First-principles data

EuThGe2O7 in C2 was studied in r2SCAN, where its nearest neighbours (Ge–O) equals 1.74 Å, its nearest neighbours (Th–O) equals 2.30 Å and its nearest neighbours (Eu–O) equals 2.45 Å. CoAu$_{2}$(CN)$_{8}$·8H$_{2}$O in P-1 was studied in r²SCAN+rVV10, where its nearest neighbours (O–H) equals 0.97 Å, its nearest neighbours (C–N) equals 1.15 Å, its nearest neighbours (Au–C) equals 1.99 Å and its nearest neighbours (Co–O) equals 2.04 Å. Within r2SCAN, CaLa2Ni6 in P6/mmm is found to have a nearest neighbours (Ni–Ni) of 2.30 Å, a nearest neighbours (Ca–Ni) of 3.07 Å and a nearest neighbours (La–Ni) of 3.07 Å. Within r²SCAN+rVV10, RhAl$_{2}$Br$_{8}$ in C2/m is found to have a nearest neighbours (Al–Br) of 2.26 Å and a nearest neighbours (Rh–Br) of 2.51 Å. Within r2SCAN, Ba2Be2HfO6 in R-3m is found to have a nearest neighbours (Be–O) of 1.54 Å, a nearest neighbours (Hf–O) of 2.09 Å and a nearest neighbours (Ba–O) of 2.83 Å. Within r2SCAN, BaSbO$_{3}$ in C2/m is found to have a nearest neighbours (Sb–O) of 2.01 Å and a nearest neighbours (Ba–O) of 2.81 Å. Sr$_{3}$AsN in Pnma was studied in r²SCAN+rVV10, where its nearest neighbours (Sr–N) equals 2.58 Å and its nearest neighbours (Sr–As) equals 3.17 Å. Within r2SCAN, LaLiP$_{4}$O$_{12}$ in C2/c is found to have a nearest neighbours (P–O) of 1.49 Å, a nearest neighbours (Li–O) of 1.94 Å and a nearest neighbours (La–O) of 2.43 Å. Rb4HgAs2 in R-3m was studied in r²SCAN+rVV10, where its nearest neighbours (Hg–As) equals 2.48 Å and its nearest neighbours (Rb–As) equals 3.41 Å. CuBSe$_{2}$ in C2/m was studied in r2SCAN, where its nearest neighbours (B–B) equals 1.67 Å, its nearest neighbours (B–Se) equals 2.06 Å and its nearest neighbours (Cu–Se) equals 2.38 Å. Within r²SCAN+rVV10, Rb$_{2}$O$_{2}$Br$_{2}$ in P-3m1 is found to have a nearest neighbours (O–O) of 1.21 Å and a nearest neighbours (Rb–Br) of 3.37 Å. Tl2HgNpCl6 in R3 was studied in r²SCAN+rVV10, where its nearest neighbours (Np–Cl) equals 2.61 Å, its nearest neighbours (Tl–Cl) equals 3.11 Å and its nearest neighbours (Tl–Hg) equals 3.43 Å. Within r2SCAN, ZnNi$_{10}$P$_{3}$ in P-3m1 is found to have a nearest neighbours (Ni–P) of 2.18 Å, a nearest neighbours (Ni–Ni) of 2.24 Å and a nearest neighbours (Ni–Zn) of 2.35 Å. Within r2SCAN, PtRh$_{3}$Sc$_{4}$ in R-3m is found to have a nearest neighbours (Sc–Rh) of 2.77 Å and a nearest neighbours (Sc–Pt) of 2.80 Å. Within r²SCAN+rVV10, InTe$_{5}$ in Cm is found to have a nearest neighbours (In–Te) of 2.96 Å and a nearest neighbours (Te–Te) of 2.98 Å. Within r2SCAN, NbRuRhSn in I-4m2 is found to have a nearest neighbours (Nb–Rh) of 2.79 Å, a nearest neighbours (Nb–Ru) of 2.79 Å and a nearest neighbours (Ru–Sn) of 2.79 Å. Within r2SCAN, NbZrO$_{4}$ in I4$_{1}$md is found to have a nearest neighbours (Nb–O) of 2.02 Å and a nearest neighbours (Zr–O) of 2.07 Å. C$_{12}$H$_{16}$Br$_{2}$CuN$_{4}$O$_{4}$ in P2$_{1}$/c was studied in r²SCAN+rVV10, where its nearest neighbours (H–Br) equals 2.33 Å. Within r2SCAN, BiIn$_{2}$Pt$_{8}$ in P4/mmm is found to have a nearest neighbours (Pt–Bi) of 2.80 Å, a nearest neighbours (Pt–In) of 2.83 Å and a nearest neighbours (Pt–Pt) of 2.83 Å. Within r2SCAN, YbOs2Si2 in I4/mmm is found to have a nearest neighbours (Os–Si) of 2.38 Å and a nearest neighbours (Yb–Os) of 3.18 Å. AgBiOSe in P4/nmm was studied in r2SCAN, where its nearest neighbours (Bi–O) equals 2.34 Å and its nearest neighbours (Ag–Se) equals 2.78 Å. Within r²SCAN+rVV10, K3PbIn3Br8 in R-3m is found to have a nearest neighbours (Pb–Br) of 3.05 Å, a nearest neighbours (K–Br) of 3.25 Å and a nearest neighbours (In–Br) of 3.30 Å. Within r²SCAN+U, Co2CrTi3(PO4)6 in R3 is found to have a nearest neighbours (P–O) of 1.50 Å, a nearest neighbours (Ti–O) of 1.86 Å, a nearest neighbours (Cr–O) of 1.94 Å and a nearest neighbours (Co–O) of 2.14 Å. PtCo$_{2}$ in C2/m was studied in r2SCAN, where its nearest neighbours (Co–Pt) equals 2.55 Å.